Calculated properties

We ran r2SCAN meta-GGA on tetragonal NbRuZr$_{2}$ (space group P4/mmm) and found that its width of the hyperbolic frequency range is 0.00 eV and its mean ε2 over 800–2500 nm (interband only, no Drude term) is 43. We ran r2SCAN+rVV10 on non-crystalline Si$_{32.1}$Al$_{9}$O$_{21.2}$N$_{37.7}$ (remark: a learned potential made the glass) and found that its mean Born charge of Al is 2.79 e, its mean Born charge of N is -2.31 e, its mean Born charge of O is -1.95 e and its mean Born charge of Si is 3.23 e. We ran r2SCAN meta-GGA on orthorhombic LaPS (space group Pnma) and found that its vibrational free energy at 50 K is 35 meV per atom, its vibrational free energy at 100 K is 32 meV per atom, its vibrational free energy at 200 K is 16 meV per atom, its vibrational free energy at 298 K is -11 meV per atom, its vibrational free energy at 600 K is -135 meV per atom and its vibrational free energy at 1000 K is -358 meV per atom. We ran r2SCAN meta-GGA on orthorhombic Ag$_{2}$Ga$_{3}$Y$_{3}$ (space group Cmcm) and found that its imaginary part of the interband dielectric function at 3 eV is 9.5 and its imaginary part of the interband dielectric function at 5 eV is 8.4. When IrTaNbO7 (space group P1) is calculated with r2SCAN+rVV10, the max. atomic moment is 0.38 μ_B, the magnetization is 0.00 T and the ferromagnetic stabilization energy relative to the lowest competing magnetic order is -21 meV per magnetic atom. When triclinic C$_{20}$H$_{28}$N$_{6}$O$_{6}$S$_{2}$ (space group P$\bar{1}$) is calculated with HSE06 hybrid DFT, the calculated energy gap is 3.81 eV. When orthorhombic Cd$_{3}$La$_{2}$Pt$_{3}$ (space group Amm2) is calculated with r2SCAN meta-GGA, the ρ$_{calc}$ is 10.86 g/cm^3, the ⟨d$_{NN}$⟩ is 2.906 Å, the unit-cell parameter a is 4.630 Å, the cell length b is 6.030 Å, the unit-cell parameter c is 13.15 Å and the mean first-shell distance at the Cd site is 2.998 Å. We ran r2SCAN+rVV10 on Fd-3m ZrMo2(111) on Imm2 SrSi6N8(010) (remark: this method failed a lab check: work of separation) and found that its work of separation W$_{sep}$ is 3.32 J/m2. When the (100) surface of tetragonal BaCaTe$_{4}$ (space group P4/nbm) (10.3 Å thick film) is calculated with DFT (PBEsol), the VBM depth below vacuum is 4.58 eV. When monoclinic BaO$_{10}$Si$_{3}$Y$_{2}$ (space group P2$_{1}$/m) is calculated with r2SCAN meta-GGA, the C$_{11}$ is 157 GPa, the C$_{12}$ is 71.4 GPa, the C$_{13}$ is 72.3 GPa, the C$_{22}$ is 132 GPa, the C$_{23}$ is 57.5 GPa and the C$_{33}$ is 225 GPa. When Ga2GeTe (space group I-42d) is calculated with AMSET without the carriers' screening of phonons (r2SCAN's bands fitted to HSE06's, with spin-orbit coupling), the n-type Seebeck coefficient S (10¹⁹ cm⁻³, 600 K, AMSET) is -199 μV K⁻¹, the polar optical phonon scattering rate of electrons in the pure crystal at 600 K is 13.6 per ps, the relative contribution of polar optical phonons to electron scattering in the pure crystal at 600 K is 81 % and the AMSET n-type conductivity at 600 K for n = 10¹⁹ cm⁻³ is 722 S/cm. When VCoSi (space group F-43m) (carriers: holes) is calculated with full matrix elements in PBEsol, on HSE06's bands, the μ$_{p}$ (full-matrix-element calculation) is 58 cm²/(V s). We ran HSE06+D3 on a sheet of monoclinic Se$_{8}$Sn$_{3}$Zr (space group P2/m) (2L) and found that its calculated direct gap E$_{g}$,dir is 1.342 eV. When monoclinic BrCs$_{3}$HI (space group P2$_{1}$/m) is calculated with r2SCAN+rVV10, the effective mass of electrons is 0.69 m_0. When Ti4AuIn (space group Cmmm) is calculated with r2SCAN meta-GGA, the In-site V$_{zz}$ is -14.3 ×10²¹ V/m², the In quadrupolar asymmetry parameter η$_{Q}$ is 0.03, the absolute value of eQV_zz/h at the indium nucleus is 266 MHz and the highest nuclear quadrupole resonance frequency of indium is 44.4 MHz. We ran r2SCAN meta-GGA on rhombohedral BiCaO$_{3}$ (space group R3) (remark: doubtful) and found that its effective mass of electrons is 4.19 m_0.